| Crystal | Symmetry | Case | Method | Remark | Result |
|---|---|---|---|---|---|
| Ag2HgBr2I2 | P1 | - | AM05 | - | speed of sound (shear waves, polycrystal) 0.915 km s⁻¹; ΘD (elastic) 93.45 K |
| Mg2RuH6 | Fm-3m | under uniaxial strain of +2% in the [111] direction | B1WC | - | calculated smallest direct gap 4.385 eV |
| HfAuAl(110) surface | F-43m | - | DFT (r2SCAN) | may be polar | surface formation energy 2.04 J m⁻² |
| Ir3Te2Se4 | C2/m | - | DFT (r2SCAN) | - | visible light transmittance of a 10 nm film 30 %; width of the photon-energy range with hyperbolic dispersion 0.12 eV; avg. Im ε_inter for λ from 800 to 2500 nm 13 |